DFT results

Cu5Pt4Rh [P-1] by r2SCAN meta-GGA → DOS(EF) (with SOC) 0.65 per eV per atom, cohesive energy Ec including the spin-orbit interaction 4.64 eV/atom
D022 Ni3Mo by OFR2 → N(E) within ~0.2 eV of EF 0.745 states/eV per atom, mean carrier speed at the Fermi energy 3.103 10⁵ m/s
C11H12F6 [P-1] by r2SCAN+rVV10 shifted to the HSE06 gap → lowest photon energy with direct absorption coefficient α_dir ≥ 1 μm⁻¹ 4.89 eV, computed onset energy in excess of the band gap Eg 0.14 eV, lowest photon energy with direct absorption coefficient α_dir ≥ 10 μm⁻¹ 4.89 eV, optical absorption coefficient for vertical transitions at a wavelength of 589 nm 0.00 per μm, theoretical maximum power conversion efficiency of a 0.5 μm thick solar cell from direct absorption 0.0 %
FeMn2Ge5 [P-4n2] by r2SCAN meta-GGA → Vzz at the Fe nucleus 1.90 ×10²¹ V/m²
CeNi5Sn [P63/mmc] by HSE06 hybrid DFT → computed energy band gap 0.00 eV
Rb2OHBr [P21/m], chlorine atom occupying an oxygen lattice site by r2SCAN+rVV10 with HSE06 band edges → zero-phonon line for hole capture in charge state 0 3.32 eV, lattice relaxation energy for hole capture by the 0 charge state 3.19 eV
TlTeF5 [Pnma] by r2SCAN+rVV10 → 5p-projected electron count per Te site in the occupied bands 1.5, occupied Te 5p band centre relative to the VBM -4.84 eV, 2p-projected electron count per F site in the occupied bands 5.6, occupied F 2p band centre relative to the VBM -3.37 eV
WN2 [Fd-3m], free carriers (electrons) by r2SCAN with spin–orbit coupling (remark: The undoped crystal's own electrons and holes change the coefficient by 10 μV/K or more up to 10¹⁸ per cm³ at 900 K, and the second set's often at heavier doping and lower temperature too. Those values hang on the gap, and on giving electrons and holes the same relaxation time. r2SCAN usually makes a gap too narrow. HSE06 gives these bands a gap of 1.36 eV) → maximum S²σ/τ at 300 K 3.9 ×10¹⁰ W/(m K² s), maximum S²σ/τ at 600 K 10 ×10¹⁰ W/(m K² s), maximum S²σ/τ at 900 K 19 ×10¹⁰ W/(m K² s)